Calculated properties

When 1T-Gd2CCl2 in P-3m1 is calculated with rVV10, the highest spin magnetic moment among all atomic sites is 6.930 μ_B.

When VCs2F2Br4 in I4/mmm is calculated with DFT (r2SCAN), the highest spin magnetic moment among all atomic sites is 0.982 μ_B.